Computed values

BEEF-vdW predicts that WFe$_{3}$ (space group P4/mmm) has a net magnetic moment of 6.13 μB/formula unit.
GGA-PBEsol gives Ta$_{3}$Cr$_{3}$N (space group Fd-3m) a total magnetic moment of 0.00 μB per formula unit.
HSE06 predicts that K$_{2}$InHf$_{2}$O$_{2}$N$_{3}$ (space group R-3m) has a magnetic moment of 0.00 μB per formula unit.
r²SCAN predicts that Gd$_{3}$ScO$_{6}$ (space group Ia-3) has a magnetic moment of 0.00 μB/formula unit.